Computed values

Within rVV10, CeRu4P12 [Im-3] is found to have a unit cell volume of 546.0 Å³ and a number of atoms in the cell of 34.

Sr2Bi2NiTe2O12 [R-3] was studied in SevenNet-l3i5 (machine-learned potential), where its unit cell volume (hexagonal axes) equals 757.1 Å³ and its number of atoms in the cell equals 57.

Mg6Sn3Bi [Cmc21] was studied in DFT (r2SCAN), where its unit cell volume equals 1072 Å³ and its number of atoms in the cell equals 40.

PtNi2Ge4 [R-3m] was studied in BEEF-vdW, where its unit cell volume (hexagonal axes, 21 atoms) equals 338.7 Å³.

Within DFT (r2SCAN), Sc2MgN [R-3m] is found to have a unit-cell volume (hexagonal axes) of 212.2 Å³ and a number of atoms in the cell of 12.

Within DFT (r2SCAN), Er3B5O12 [Pmna] is found to have a volume of the unit cell (Z = 4) of 731.2 Å³.

Within r2SCAN+rVV10, Ag2HfGeO5 [P2_1/c] is found to have a cell volume V of 941.8 Å³ and a number of atoms in the cell of 72.

Within PET-MAD-S 1.6 (machine-learned potential), In2AlBSb4 [P-42m] is found to have a volume of the unit cell (8 atoms) of 228.6 Å³ and a volume per atom of 28.58 Å³.

Within DFT (r2SCAN), SnSiO3 [P2/c] is found to have a unit-cell volume (10 atoms) of 133.3 Å³ and a volume per atom of 13.33 Å³.

RhIrTe4 [P-3m1] was studied in DFT (r2SCAN), where its cell volume (Z = 1) equals 148.6 Å³.

Within r2SCAN+rVV10, V2Mn3Si [R-3m] (remark: doubtful) is found to have a conventional cell volume (hexagonal axes) of 224.5 Å³, a number of atoms in the cell of 18 and a volume per atom of 12.47 Å³.

K2InCl5 [C2] was studied in hybrid DFT (HSE06), where its unit cell volume (16 atoms) equals 577.6 Å³.

Within BEEF-vdW, palladium sulfide [P6_3/mmc] is found to have a unit-cell volume of 67.54 Å³ and a number of atoms in the cell of 4.

C6H6ClN3O2 [Pc] was studied in r2SCAN+rVV10, where its volume of the conventional unit cell (Z = 2) equals 356.8 Å³.

Within DFT (PBEsol), BaPd2AsSb [Fmmm] (remark: doubtful: it relaxed to a cell whose proportions differ from the given one's by over 8%) is found to have a unit cell volume of 887.0 Å³ and a number of formula units Z of 8.

MgZnGa2Al2O8 [Imm2] was studied in DFT (r2SCAN), where its cell volume V (28 atoms) equals 277.4 Å³.

hexagonal silver oxide was studied in DFT (PBEsol), where its cell volume V equals 41.02 Å³ and its number of atoms in the cell equals 3.

Within DFT (r2SCAN), Cu2ZnGa [Pmmn] is found to have a unit cell volume (8 atoms) of 102.2 Å³.

Ca2MnGaSe5 [Cmc2_1] was studied in DFT (r2SCAN), where its unit-cell volume (Z = 4) equals 865.1 Å³ and its volume per atom equals 24.03 Å³.

Within rev-vdW-DF2, Ba2YGaTe5 [Cmc2_1] is found to have a cell volume (Z = 4) of 1265 Å³.

Ti2TaNb3 [P3m1] was studied in DFT (r2SCAN), where its volume of the unit cell equals 106.2 Å³ and its number of formula units Z equals 1.

LaNi7O12 [Im-3] was studied in DFT (PBEsol) (remark: doubtful), where its conventional cell volume (Z = 2) equals 365.7 Å³.

Within DFT (r2SCAN), Ba8IrPt2Au [Cmmm] is found to have a unit cell volume of 1060 Å³, a number of atoms in the cell of 24 and a volume per atom of 44.18 Å³.

LiPt2Be [P4/mmm] was studied in DFT (r2SCAN), where its unit-cell volume equals 47.04 Å³ and its number of formula units Z equals 1.

BaCo2Se2 [I4/mmm] was studied in DFT (r2SCAN), where its unit-cell volume equals 206.1 Å³, its number of formula units Z equals 2 and its volume per atom equals 20.61 Å³.

SrHg2In [Fm-3m] was studied in r2SCAN+rVV10, where its conventional cell volume (16 atoms) equals 414.4 Å³ and its volume per atom equals 25.90 Å³.

Within DFT (PBEsol), Ca3In4O9 [R32] is found to have a unit cell volume (hexagonal axes) of 662.0 Å³, a number of atoms in the cell of 48 and a volume per atom of 13.79 Å³.

SrTiPt2Ga2 [Imm2] was studied in PET-OMAD-S (machine-learned potential), where its unit-cell volume equals 228.4 Å³ and its number of formula units Z equals 2.

Within r2SCAN+rVV10, SrSc4Ni5 [P4/mmm] is found to have a unit cell volume of 167.0 Å³ and a number of formula units Z of 1.

HfZrInGa [P4mm] was studied in DFT (r2SCAN), where its unit cell volume equals 79.87 Å³, its number of formula units Z equals 1 and its volume per atom equals 19.97 Å³.

Within DFT (r2SCAN), CaY2Sb2Te [Immm] is found to have a unit cell volume of 370.6 Å³ and a number of formula units Z of 2.

Within PET-MAD-S 1.6 (machine-learned potential), HfPo [P6_3/mmc] is found to have a cell volume of 103.1 Å³ and a number of formula units Z of 2.